Cs2CaGeCl6 (Fm-3m)
functional: hybrid DFT (HSE06)
cell volume V: 1253 Å³
number of formula units Z: 4

IrPdPtAgO6 (R3)
functional: hybrid DFT (HSE06)
unit-cell volume (hexagonal axes): 343.2 Å³
number of formula units Z: 3

Ag6 Cl1 F7 (R3)
functional: DFT (r2SCAN)
unit cell volume (hexagonal axes, 42 atoms): 649.7 Å³

N1 Nb1 V1 (P4/nmm)
functional: r2SCAN+SOC
unit-cell volume: 69.83 Å³
number of atoms in the cell: 6
volume per atom: 11.64 Å³

F4 Li1 W1 (Cmmm)
functional: r2SCAN+U
volume of the conventional unit cell (12 atoms): 145.1 Å³

Cu2 Mn1 S2 (C2)
functional: DFT (r2SCAN)
unit cell volume (Z = 4): 344.4 Å³
volume per atom: 17.22 Å³

Ge2 O6 Ti1 (P3̄1m)
functional: r2SCAN+rVV10
unit cell volume (9 atoms): 85.64 Å³

Au2 Ba1 Ca1 In1 (I4̄m2)
functional: DFT (r2SCAN)
conventional cell volume (10 atoms): 280.5 Å³

K8Nb2O9 (P-1)
functional: DFT (r2SCAN)
unit cell volume: 380.8 Å³
number of atoms in the cell: 19

Ag2 Ca1 O4 Sr1 (P1̄)
functional: SevenNet-l3i5 (machine-learned potential)
conventional cell volume: 119.7 Å³
number of atoms in the cell: 8
volume per atom: 14.96 Å³

Cd4S3Se (Pmm2)
functional: DFT (PBEsol)
cell volume: 204.9 Å³
number of atoms in the cell: 8

Mg2 Ni9 Y1 (R3̄m)
functional: DFT (r2SCAN)
unit-cell volume (hexagonal axes): 468.4 Å³
number of atoms in the cell: 36

B2 F8 Li1 Na1 (I4̄)
functional: DFT (r2SCAN)
volume of the unit cell: 243.8 Å³
number of formula units Z: 2

O3 Sc1 V1 (Pnma)
functional: CHGNet 0.3.0 (machine-learned potential)
cell volume (Z = 4): 215.8 Å³
volume per atom: 10.79 Å³

rock-salt LaSe (Fm3̄m)
functional: DFT (LDA)
conventional cell volume (Z = 4): 215.4 Å³

Al1 Hf2 N1 (C2/m)
functional: DFT (PBEsol)
cell volume (8 atoms): 123.8 Å³

S5 Se3 Ti2 W2 (P3m1)
functional: rev-vdW-DF2
unit cell volume: 231.5 Å³
number of formula units Z: 1
volume per atom: 19.29 Å³

O1 Te1 Y1 (Cmce)
functional: DFT (PBEsol)
cell volume V: 483.7 Å³
number of atoms in the cell: 24
volume per atom: 20.15 Å³

Au9 Li1 Pd2 (P3̄m1)
functional: hybrid DFT (HSE06)
cell volume: 201.1 Å³
number of formula units Z: 1

Ag2 La1 Si2 (I4/mmm)
functional: DFT (r2SCAN)
conventional cell volume: 197.8 Å³
number of formula units Z: 2

Bi4 I1 K1 O6 (P6/mmm)
functional: DFT (r2SCAN)
unit cell volume: 309.8 Å³
number of formula units Z: 1
volume per atom: 25.82 Å³

Pb2Hg2Zn3Te7 (R3m)
functional: DFT (r2SCAN)
volume of the conventional unit cell (hexagonal axes): 1483 Å³
number of formula units Z: 3

Br1 I2 Pb1 Rb1 (Pmmm)
functional: DFT (r2SCAN)
unit cell volume (5 atoms): 225.5 Å³

Zr2GeSi (P21/m)
functional: DFT (r2SCAN)
volume of the conventional unit cell: 145.8 Å³
number of formula units Z: 2

Ba4 Bi2 O1 (I4mm)
functional: vdW-DF-cx
unit-cell volume: 510.7 Å³
number of atoms in the cell: 14
volume per atom: 36.48 Å³

FeCoPtNi (Pm)
functional: EAM (force field)
volume of the unit cell: 141.2 Å³
number of atoms in the cell: 12

Ca1 Gd1 S1 Se1 (P4mm)
functional: SevenNet-0 (machine-learned potential)
remark: not the ground state
cell volume: 192.2 Å³
number of formula units Z: 2

Al1 La1 Mg1 Y1 (P4̄3m)
functional: DFT (r2SCAN)
unit-cell volume (16 atoms): 438.6 Å³
volume per atom: 27.41 Å³

N2 Sr1 Ti1 (P4/nmm)
functional: revTPSS
conventional cell volume: 116.3 Å³
number of formula units Z: 2

In2AlP3 (P3m1)
functional: PET-OMat-S (machine-learned potential)
volume of the conventional unit cell (6 atoms): 146.7 Å³

C3 Cr1 Ta3 W2 (P3m1)
functional: DFT (r2SCAN)
cell volume (9 atoms): 114.0 Å³

C1 F2 Tb1 Tm1 (P3m1)
functional: DFT (r2SCAN)
conventional cell volume: 71.60 Å³
number of atoms in the cell: 5